Computed values

compound, symmetry, method, remark, result
AlNbO4, P2/c, OFR2, -, volume of the unit cell (Z = 2) 120.2 Å³
intermetallic LaIr2Zn2, P4/mmm, r2SCAN meta-GGA, -, volume of the unit cell (Z = 1) 94.55 Å³
Ra2CrN3 (radium chromium nitride), P-1, r2SCAN meta-GGA, -, volume of the unit cell 231.7 Å³; number of formula units Z 2
FePdTeO6, P4_2nm, r2SCAN meta-GGA, -, volume of the unit cell (Z = 2) 200.5 Å³; volume per atom 11.14 Å³
Ba3AlGaGeSi, Cc, MACE-MPA-0 (machine-learned potential), -, volume of the unit cell 875.2 Å³; number of formula units Z 4
C12H12BF2N3O, P-1, r2SCAN+rVV10, -, volume of the unit cell (62 atoms) 558.6 Å³
cubic potassium hexafluorosilicate, -, r2SCAN0, -, volume of the unit cell 514.1 Å³; number of atoms in the cell 36
ordered W0.5Mo0.5Rh, P4/mmm, SCAN, -, volume of the unit cell 57.16 Å³; number of atoms in the cell 4
WFe2AuN (tungsten iron gold nitride), P4/mmm, mBEEF, not the ground state, volume of the unit cell 62.01 Å³; number of atoms in the cell 5; volume per atom 12.40 Å³
WSn2, P6222, r2SCAN meta-GGA, -, volume of the unit cell 175.3 Å³; number of atoms in the cell 9
BaNiMo2O8 (barium nickel molybdenum oxide), R-3, r2SCAN+U, -, "volume of the unit cell (hexagonal axes, 36 atoms) 510.8 Å³"
L10 FeNi, P4/mmm, MEAM (force field), -, volume of the unit cell 23.02 Å³; number of atoms in the cell 2
Te2Se2O3, P2_1, r2SCAN+rVV10, -, volume of the unit cell (56 atoms) 1193 Å³
HfWGe2Si2, P4mm, PET-OMAD-S (machine-learned potential), -, volume of the unit cell (6 atoms) 91.71 Å³
Sr2MgZnN (strontium magnesium zinc nitride), P4/mmm, HSE12, -, volume of the unit cell 121.2 Å³; number of atoms in the cell 5
CuZnAs (copper zinc arsenide), P6_3mc, GGA-PBEsol, -, volume of the unit cell (Z = 2) 105.3 Å³; volume per atom 17.55 Å³